Computed values

(101̄0)-oriented LaPt₄Zn₂Al surface (R3̄m), slab thickness = 4.9 Å
functional: GGA-PBEsol
computed bandgap: 0.00 eV

Sc₃NiCu₂ (Cmmm), +1.5% biaxial strain parallel to (001)
functional: r²SCAN
volume: 16.7 Å³/atom